compound  symmetry  theory  C46 [GPa]
AgCuGeSe3  Cc  r²SCAN  -6.5